First-principles data

Formula, Space group, Case, Functional, net spin moment [Bohr magnetons per atom]
tetragonal Cs2C(CN), I4/mmm, -, r²SCAN, 0.00
triclinic Cl4O3, P-1, -, r²SCAN, 0.00
ScGa2N3, Cmc21, -, HSE06, 0.00
cubic VMoSi, F-43m, constrained to the VCoSi lattice, GGA-PBE, 0.35